Cd0.625Ti0.375S (P6_3mc, no. 186), randomly substituted solid solution | r2SCAN+rVV10 (remark: The cell didn't keep the structure that is given, since its atoms moved up to 1.2 Å from their sites, so its values are those of a distorted form) | ΔEf: -0.89 eV/atom
LaCuO2 (P6_3/mmc, no. 194), +1% (0001) biaxial strain | r2SCAN | lowest ω_opt(Γ) (< 0 if imaginary): 34.35 cm-1 | isotropic average of the lattice thermal conductivity tensor at 300 K: 11.68 W m-1 K-1 | κL perpendicular to c at 300 K: 10.97 W m-1 K-1 | κL along the c axis at 300 K: 13.09 W m-1 K-1 | isotopically pure lattice thermal conductivity κ_pure at 300 K, averaged over x, y and z: 11.72 W m-1 K-1
Y(SeO3)2 (P21/c) | r2SCAN | electron DOS effective mass: 9.0 m_0 | effective density of states for electrons at T = 300 K: 6.7e+20 cm⁻³ | energy offset of the next same-spin conduction band: 0.00 eV | hole eff. mass: 4.3 m_0 | valence-band density-of-states effective mass: 5.9 m_0 | effective density of states at the valence band edge at 300 K: 3.6e+20 cm⁻³
ZrCo2Ga3 (P6/mmm, no. 191) | r2SCAN | density of states at the Fermi level: 0.34 per eV per atom